[r2SCAN] orthorhombic La₃Cu₂Zn₉ (space group #71): energy above hull = 45 meV/atom, cohesive energy = 2.65 eV/atom, states at Fermi level = 0.53 per eV per atom, unenhanced Sommerfeld coefficient = 17.4 mJ/(mol K²), density = 7.17 g/cm³
[r²SCAN+rVV10] tetragonal Y₅PTe₄ (space group #139): energy above hull = 47 meV/atom, cohesive energy = 5.16 eV/atom, states at Fermi level = 0.40 per eV per atom, unenhanced Sommerfeld coefficient = 9.5 mJ/(mol K²), density = 5.91 g/cm³, formation energy with spin-orbit coupling = -1.630 eV/atom
[r²SCAN+rVV10] rhombohedral La₈IrAs₃Te₄ (space group #166): energy above hull = 20 meV/atom, cohesive energy = 5.53 eV/atom, states at Fermi level = 0.51 per eV per atom, unenhanced Sommerfeld coefficient = 19.0 mJ/(mol K²), density = 6.73 g/cm³, formation energy with spin-orbit coupling = -1.733 eV/atom
[r2SCAN] LaAgAl (space group Pnma): energy above hull = 38 meV/atom, cohesive energy = 3.86 eV/atom, states at Fermi level = 0.78 per eV per atom, unenhanced Sommerfeld coefficient = 5.49 mJ/(mol K²), density = 6.36 g/cm³
[r2SCAN] monoclinic Ag₅AsO₆ (space group #12): energy above hull = 72 meV/atom, cohesive energy = 3.34 eV/atom, states at Fermi level = 0.42 per eV per atom, unenhanced Sommerfeld coefficient = 11.9 mJ/(mol K²), density = 7.77 g/cm³
[r2SCAN] tetragonal NpCuAsH (space group #129): energy above hull = 0.0 meV/atom, cohesive energy = 4.10 eV/atom, states at Fermi level = 0.04 per eV per atom, unenhanced Sommerfeld coefficient = 0.44 mJ/(mol K²), density = 10.38 g/cm³, formation energy with spin-orbit coupling = -0.679 eV/atom
[r²SCAN+rVV10] triclinic SrAu₃Sb₂ (space group #2): energy above hull = 58 meV/atom, cohesive energy = 3.62 eV/atom, states at Fermi level = 0.16 per eV per atom, unenhanced Sommerfeld coefficient = 2.28 mJ/(mol K²), density = 10.6 g/cm³, formation energy with spin-orbit coupling = -0.452 eV/atom
[r2SCAN] hexagonal Pd₅AuIn₃ (space group #193): energy above hull = 32 meV/atom, cohesive energy = 3.96 eV/atom, states at Fermi level = 0.33 per eV per atom, unenhanced Sommerfeld coefficient = 7.11 mJ/(mol K²), density = 11.66 g/cm³, formation energy with spin-orbit coupling = -0.505 eV/atom
[r2SCAN] CaLaOsO6 (space group P312): energy above hull = 62 meV/atom, cohesive energy = 5.77 eV/atom, states at Fermi level = 0.43 per eV per atom, unenhanced Sommerfeld coefficient = 9.09 mJ/(mol K²), density = 5.88 g/cm³, formation energy with spin-orbit coupling = -2.314 eV/atom
[r2SCAN] trigonal V₂Fe₄Al₃ (space group #164): energy above hull = 35 meV/atom, cohesive energy = 4.54 eV/atom, states at Fermi level = 0.46 per eV per atom, unenhanced Sommerfeld coefficient = 9.81 mJ/(mol K²), density = 6.06 g/cm³
[r2SCAN] YbCu2Ge2 (space group I4/mmm): energy above hull = 0.0 meV/atom, cohesive energy = 3.99 eV/atom, states at Fermi level = 0.48 per eV per atom, unenhanced Sommerfeld coefficient = 5.70 mJ/(mol K²), density = 8.84 g/cm³, formation energy with spin-orbit coupling = -0.486 eV/atom
[r2SCAN] tetragonal Sr₂Pt₄GaSb₃ (space group #115): energy above hull = 28 meV/atom, cohesive energy = 4.56 eV/atom, states at Fermi level = 0.49 per eV per atom, unenhanced Sommerfeld coefficient = 11.5 mJ/(mol K²), density = 10.32 g/cm³, formation energy with spin-orbit coupling = -0.850 eV/atom
[r2SCAN] rhombohedral CaZr₄S₈ (space group #166): energy above hull = 0.0 meV/atom, cohesive energy = 5.66 eV/atom, states at Fermi level = 0.36 per eV per atom, unenhanced Sommerfeld coefficient = 11.0 mJ/(mol K²), density = 3.57 g/cm³
[r2SCAN] tetragonal La₂MnIn₈ (space group #123): energy above hull = 0.0 meV/atom, cohesive energy = 3.20 eV/atom, states at Fermi level = 0.37 per eV per atom, unenhanced Sommerfeld coefficient = 9.6 mJ/(mol K²), density = 7.28 g/cm³
[r2SCAN] orthorhombic SrCaCu₄ (space group #71): energy above hull = 57 meV/atom, cohesive energy = 3.29 eV/atom, states at Fermi level = 0.38 per eV per atom, unenhanced Sommerfeld coefficient = 5.34 mJ/(mol K²), density = 5.11 g/cm³
[r2SCAN] rhombohedral CoPtN (space group #166): energy above hull = 94 meV/atom, cohesive energy = 5.07 eV/atom, states at Fermi level = 0.26 per eV per atom, unenhanced Sommerfeld coefficient = 1.83 mJ/(mol K²), density = 13.81 g/cm³, formation energy with spin-orbit coupling = 0.004 eV/atom
[r2SCAN] orthorhombic Pd₂RhSe₂ (space group #72): energy above hull = 31 meV/atom, cohesive energy = 4.05 eV/atom, states at Fermi level = 0.40 per eV per atom, unenhanced Sommerfeld coefficient = 4.70 mJ/(mol K²), density = 9.22 g/cm³
[r2SCAN] cubic YMgAgAu (space group #216): energy above hull = 19 meV/atom, cohesive energy = 3.60 eV/atom, states at Fermi level = 0.54 per eV per atom, unenhanced Sommerfeld coefficient = 5.12 mJ/(mol K²), density = 8.38 g/cm³, formation energy with spin-orbit coupling = -0.578 eV/atom
[r²SCAN+U] Ni2MnFe3(PO4)6 (space group R3): energy above hull = 45 meV/atom, states at Fermi level = 0.24 per eV per atom, unenhanced Sommerfeld coefficient = 20.2 mJ/(mol K²), density = 3.57 g/cm³
[r2SCAN] tetragonal CrIr₄Ga₃ (space group #123): energy above hull = 8 meV/atom, cohesive energy = 5.46 eV/atom, states at Fermi level = 0.26 per eV per atom, unenhanced Sommerfeld coefficient = 4.88 mJ/(mol K²), density = 15.46 g/cm³, formation energy with spin-orbit coupling = -0.379 eV/atom
[r²SCAN+rVV10] tetragonal In₂GaSe₄ (space group #121): energy above hull = 107 meV/atom, cohesive energy = 3.31 eV/atom, states at Fermi level = 0.33 per eV per atom, unenhanced Sommerfeld coefficient = 5.39 mJ/(mol K²), density = 5.12 g/cm³
[r²SCAN+rVV10] rhombohedral Sr₂RhSi (space group #160): energy above hull = 54 meV/atom, cohesive energy = 4.20 eV/atom, states at Fermi level = 0.80 per eV per atom, unenhanced Sommerfeld coefficient = 7.52 mJ/(mol K²), density = 4.08 g/cm³
[r²SCAN+rVV10] La2TeS (space group R-3m): energy above hull = 2 meV/atom, cohesive energy = 5.66 eV/atom, states at Fermi level = 0.30 per eV per atom, unenhanced Sommerfeld coefficient = 2.88 mJ/(mol K²), density = 6.19 g/cm³, formation energy with spin-orbit coupling = -2.150 eV/atom
[r²SCAN+rVV10] rhombohedral KPaS₂ (space group #166): energy above hull = 70 meV/atom, cohesive energy = 5.21 eV/atom, states at Fermi level = 0.52 per eV per atom, unenhanced Sommerfeld coefficient = 4.92 mJ/(mol K²), density = 5.40 g/cm³